crystal & space group & method & cell volume [Å³] & number of atoms in the cell \\
\hline
Al5InAs4P2 & P3m1 & GFN1-xTB (tight binding) & 266.9 & 12 \\